hexagonal Ni2Nb9S6 in P-62m
functional: r2SCAN+rVV10
shear modulus: 60 GPa
Young's modulus E: 155 GPa

Cu2NiSnS4 in C2
functional: r²SCAN
maximum ρλ over the transport axes: 624 ×10⁻¹⁶ Ω m²